DFT results

[r2SCAN] Nb2VCN2 in I4mm: unit cell volume (Z = 2) = 126.1 Å³, volume per atom = 10.51 Å³
[PBEsol] YSbS3 in P21/m: unit cell volume (10 atoms) = 223.0 Å³
[PET-OMat-S (machine-learned potential)] Ag2Cd in Immm: unit cell volume = 113.1 Å³, number of formula units Z = 2
[r2SCAN] CsKS in Pnma: unit cell volume (Z = 4) = 420.8 Å³
[PBE] CsPbLuF6 in P21: unit cell volume (18 atoms) = 348.3 Å³
[r2SCAN+rVV10] Hf2Bi in C2/m: unit cell volume = 278.2 Å³, number of formula units Z = 4, volume per atom = 23.18 Å³
[rev-vdW-DF2] Sr2PtGa in Amm2: unit cell volume = 227.5 Å³, number of formula units Z = 2
[r2SCAN+rVV10] Na2ZnAc2S5 in P3m1: unit cell volume = 256.5 Å³, number of atoms in the cell = 10, volume per atom = 25.65 Å³
[PBEsol] Mg5SSe2Te2 in Imm2: unit cell volume = 560.2 Å³, number of formula units Z = 2, volume per atom = 28.01 Å³
[PBEsol] MgTiRh4Zn2 in P4/mmm: unit cell volume (8 atoms) = 109.5 Å³
[r2SCAN] La6Cu2Zn in Immm: unit cell volume = 1071 Å³, number of formula units Z = 4
[PBEsol] GaAlAs2 in P3m1: unit cell volume = 91.29 Å³, number of formula units Z = 1
[r2SCAN] CuRh2Se4 in Fd-3m: unit cell volume (56 atoms) = 1095 Å³
[r2SCAN] Ba2In3Sn2 in C2/m: unit cell volume = 452.8 Å³, number of atoms in the cell = 14
[LDA] AlInN2 in P3m1: unit cell volume (4 atoms) = 50.51 Å³
[r2SCAN+rVV10] Tl2TeCl2Br4 in C2/m: unit cell volume = 554.5 Å³, number of atoms in the cell = 18, volume per atom = 30.80 Å³
[r2SCAN] TaWN in P31m: unit cell volume = 115.1 Å³, number of formula units Z = 3
[r2SCAN] Os4Ir in R3m: unit cell volume (hexagonal axes, Z = 6) = 421.5 Å³
[PBEsol] CePtSn in Pnma: unit cell volume (12 atoms) = 264.8 Å³
[r2SCAN] VIr3In2 in P4/mmm: unit cell volume (Z = 1) = 94.74 Å³
[r2SCAN+U] AgMoO2F4 in C2/m: unit cell volume = 485.4 Å³, number of atoms in the cell = 32, volume per atom = 15.17 Å³
[PET-OMat-S (machine-learned potential)] Ta3Mn3Al2 in R3m: unit cell volume (hexagonal axes) = 351.1 Å³, number of formula units Z = 3
[PBEsol] B20 CrGe in P213: unit cell volume (Z = 4) = 103.8 Å³, volume per atom = 12.98 Å³
[PBEsol] ScGaAl8N10 in C2/m: unit cell volume = 348.8 Å³, number of formula units Z = 2